Simulation summary

Compound  Space group  Theory  Result
HgZnTe2  Pmn21, #31  r2SCAN+rVV10  ΔE_hull 18 meV per atom; energy of cohesion 2.19 eV per atom; mass per unit volume 6.93 g cm⁻³; formation energy per atom including spin-orbit coupling -0.334 eV per atom
Rb2MgCl4  I4/mmm  r2SCAN+rVV10  ΔE_hull 0.0 meV per atom; energy of cohesion 3.56 eV per atom; mass per unit volume 2.84 g cm⁻³
CuZn(SeO3)2  P21/c  r2SCAN+U  ΔE_hull 38 meV per atom; mass per unit volume 5.46 g cm⁻³
Cs2Al2O(AsO4)2  P-1, #2  r²SCAN  ΔE_hull 0.0 meV per atom; energy of cohesion 4.91 eV per atom; mass per unit volume 3.83 g cm⁻³
TlAg2SnBr8  P-1  r2SCAN+rVV10  ΔE_hull 57 meV per atom; energy of cohesion 2.60 eV per atom; mass per unit volume 5.52 g cm⁻³; formation energy per atom including spin-orbit coupling -0.577 eV per atom
CdAlNpO6  P-31c, #163  r²SCAN  ΔE_hull 116 meV per atom; energy of cohesion 5.35 eV per atom; mass per unit volume 7.02 g cm⁻³; formation energy per atom including spin-orbit coupling -2.502 eV per atom
TaNbO2N2  C2/m, #12  r²SCAN  ΔE_hull 41 meV per atom; energy of cohesion 6.98 eV per atom; mass per unit volume 6.84 g cm⁻³; formation energy per atom including spin-orbit coupling -2.041 eV per atom
U2SnS6  C2/m, #12  r2SCAN+rVV10  ΔE_hull 152 meV per atom; energy of cohesion 4.99 eV per atom; mass per unit volume 4.99 g cm⁻³; formation energy per atom including spin-orbit coupling -1.239 eV per atom
Tl2U2S5  Cmce, #64  r2SCAN+rVV10  ΔE_hull 18 meV per atom; energy of cohesion 4.92 eV per atom; mass per unit volume 7.73 g cm⁻³; formation energy per atom including spin-orbit coupling -1.316 eV per atom
FeV(PO4)2  P21/m  r2SCAN+U  ΔE_hull 22 meV per atom; mass per unit volume 3.54 g cm⁻³
Y6TeO12  R-3, #148  r²SCAN  ΔE_hull 0.0 meV per atom; energy of cohesion 6.62 eV per atom; mass per unit volume 5.49 g cm⁻³; formation energy per atom including spin-orbit coupling -3.398 eV per atom
zinc nitrate  Pa-3, #205  r²SCAN  ΔE_hull 6 meV per atom; energy of cohesion 3.70 eV per atom; mass per unit volume 3.00 g cm⁻³